{"formula": "rhombohedral AlTa₃N₆", "sg": "R3", "xc": "r2SCAN", "formation enthalpy [eV atom⁻¹]": -1.18}
{"formula": "tetragonal BaMgAu₂Ga", "sg": "I4̄m2", "xc": "MS-PBEl", "formation enthalpy [eV atom⁻¹]": -0.65}
{"formula": "KNa2PuBr6", "sg": "R3", "xc": "r²SCAN+rVV10", "formation enthalpy [eV atom⁻¹]": -1.87}
{"formula": "Re2SSe2Te", "sg": "P-1", "xc": "LDA", "remark": "doubtful: it includes the strain energy of another functional's geometry", "formation enthalpy [eV atom⁻¹]": -0.42}
{"formula": "cubic SmN", "sg": "Fm3̄m", "xc": "r2SCAN", "formation enthalpy [eV atom⁻¹]": -1.75, "expt.": "formation enthalpy = -330 kJ/mol (rock salt)"}
{"formula": "orthorhombic Er₂Ni₂In", "sg": "Cmmm", "xc": "r2SCAN", "formation enthalpy [eV atom⁻¹]": -0.59}
{"formula": "monoclinic Rb₂TlYCl₆", "sg": "P2₁/c", "xc": "r²SCAN+rVV10", "formation enthalpy [eV atom⁻¹]": -2.28}
{"formula": "ScSiTe", "sg": "P4/nmm", "xc": "r²SCAN+D4", "formation enthalpy [eV atom⁻¹]": -0.81}